Nb6IrAl in Pm-3, #200 by DFT (r2SCAN) => stiffness matrix element C11 372 GPa, stiffness matrix element C12 115 GPa, stiffness matrix element C44 77.0 GPa
RbGdS2 in R-3m, #166 by r²SCAN+rVV10 and HSE06 => ε(0) 11
cerium carbodiimide (Ce2(CN2)3) in C2/m, #12 by DFT (r2SCAN) => average volume per atom 15 A^3/atom
CeThNi2Ge2 in P-3m1 by DFT (r2SCAN) => electronic density of states N(EF) with SO coupling 0.52 per eV per atom
ordered IrGa0.25Al0.75 in P4/mmm, #123 by DFT (r2SCAN) => average QTAIM atomic volume of Ir 21.5 Å³, average QTAIM atomic volume of Ga 9.6 Å³, average QTAIM atomic volume of Al 4.1 Å³
hexagonal tungsten disulfide (0001)/rhombohedral antimony telluride (0001) by r²SCAN+rVV10 with HSE06 band edges => VBM of the film relative to the substrate -0.713 eV, CBM of the film relative to the substrate 0.580 eV
SrMgZnGa2 in I-4m2, #119 by DFT (r2SCAN) (remark: metallic, and in good metals electrons carry most of the heat) => electron thermal conductivity ke at room temperature (WF law) 53 W/m·K, ratio of bulk modulus to shear modulus 1.41, longitudinal elastic wave velocity (vl) 4.55 km/s, shear-wave speed cs 2.75 km/s, Debye sound velocity vD 3.04 km/s, Debye temperature 323 K, κ_min 0.71 W/m·K
YMg5Al9C10 in Cm, #8 by r²SCANh => calculated Eg 1.8 eV
BaAs2 in Pc, #7, self-localized hole by r²SCAN+rVV10 (remark: no self-trapped carrier was found) => energy gain of the trapped state over the delocalized state 0.00 eV
Zr3InB4 in Pmmm, #47 by DFT (r2SCAN) => near-Fermi-level density of states (DOS, window half-width ≈ 0.2 eV) 0.306 states/eV per atom
Fm-3m ScSb(100) on I-42d AgGaSe2(110) by r²SCAN+rVV10 (remark: this method failed a lab check: work of separation) => work of separation W_sep 0.76 J m-2
PaSnN in P4/nmm, #129 by hybrid DFT (HSE06) => calculated Eg 0.0 eV
Fm-3m Au(111) on P63mc ZnS(0001)A [4H polytype] by r²SCAN+rVV10 with HSE06 band edges (remark: this method failed a lab check: a barrier's change between two metals on one substrate) => electron barrier height 2.02 eV, hole barrier height 1.42 eV; vs expt.: Au on ZnS: Schottky barrier for electrons = 2 eV (298 K, vacuum-cleaved surface, photoresponse)
MgHfAg2 in Fm-3m by DFT (LDA) => elastic constant C44 67.98 GPa, ν_VRH 0.349, polycrystalline longitudinal sound velocity 4.205 km/s, polycrystalline transverse sound velocity 2.027 km/s, θD from the mean sound velocity 261.0 K
MgAg2TeSe4 in Imma, #74, Imma chemical order, 62% hetero-pairs by hybrid DFT (HSE06) (remark: doubtful: it includes the strain energy of another functional's geometry) => total energy minus that of the Imma configuration in which 46% of pairs are unlike 21.68 meV/atom
LaCu2Sb2 in Cmcm, #63 by DFT (r2SCAN) => occupation n_5s per Sb atom 1.6, occupied Sb 5s band center relative to the Fermi level -9.52 eV, occupation n_5p per Sb atom 3.6, occupied Sb 5p band center relative to the Fermi level -2.97 eV